| Compound | Space group | Theory | Fermi-level DOS including spin-orbit effects [per eV per atom] |
|---|---|---|---|
| Pt2Ag3Au2 | C2/m | DFT (r2SCAN) | 0.30 |